DFT results

DFT (r2SCAN) predicts that ordered In₀.₅Al₀.₅P [I4̄2d] has a thermal expansion coefficient along the a axis at 300 K of 4.6 ppm/K, a linear thermal expansion coefficient α_b at 300 K of 4.6 ppm/K and a linear thermal expansion coefficient along the c axis at 300 K of 3.6 ppm/K.

DFT (r2SCAN) predicts that ordered Ge₀.₅Si₀.₅O₂ [P3₁21] has a thermal expansion coefficient along the a axis at 300 K of 10.4 ppm/K, a linear thermal expansion coefficient α_b at 300 K of 10.4 ppm/K and a linear thermal expansion coefficient along the c axis at 300 K of 2.7 ppm/K.

DFT (r2SCAN) gives Ca2Rh5B4 [Fmmm] a thermal expansion coefficient along the a axis at 300 K of 10.5 ppm/K, a linear thermal expansion coefficient α_b at 300 K of 7.3 ppm/K and a linear thermal expansion coefficient along the c axis at 300 K of 7.0 ppm/K.

DFT (r2SCAN) predicts that SrNi₂P₂ [I4/mmm] has a thermal expansion coefficient along the a axis at 300 K of 19.2 ppm/K, a linear thermal expansion coefficient α_b at 300 K of 19.2 ppm/K and a linear thermal expansion coefficient along the c axis at 300 K of 1.2 ppm/K.